DFT results

crystal	space group	functional	result
La4BiS7	P-4m2	DFT-PBEsol	unit cell volume 277.2 Å³; number of atoms in the cell 12
W3Nb	Cmmm	DFT-PBEsol	unit cell volume (Z = 2) 128.6 Å³